Computed values

monoclinic HfPd$_{4}$Sb$_{4}$Zr$_{2}$ [Pm]
functional: r2SCAN
E$_{hull}$: 86 meV per atom
cohesive energy E$_{c}$: 4.75 eV per atom
N(E$_{F}$): 0.18 per eV per atom
γ$_{band}$: 4.7 mJ/(mol K²)
calculated density: 9.19 g cm⁻³
heat of formation with spin-orbit effects included: -0.715 eV per atom